Computed values

crystal & symmetry & theory & result \\
\hline
C38H32As2 & C2 & r²SCAN+rVV10 & C44 3.2 GPa; C55 1.2 GPa; C66 6.2 GPa; C15 0.8 GPa; C25 0.7 GPa; C35 0.5 GPa \\
In2ZnTe3S & P1 & r²SCAN+rVV10 & C44 25.0 GPa; C55 24.6 GPa; C66 27.9 GPa; C14 0.3 GPa; C15 5.2 GPa; C16 -5.4 GPa \\